Computed values

CdZnTe2 (I-42d) by r2SCANh => cell volume 505.8 Å³, number of formula units Z 4, volume per atom 31.61 Å³
AgBi6O4(PO4)4 (P-1) by r²SCAN => cell volume 420.4 Å³, number of atoms in the cell 31, volume per atom 13.56 Å³
Ru5Cu3 (P-6m2) by PET-OMAD-S (machine-learned potential) => cell volume 102.5 Å³, number of atoms in the cell 8, volume per atom 12.81 Å³
SrGaSi (P-6m2) by WC => cell volume (Z = 1) 70.21 Å³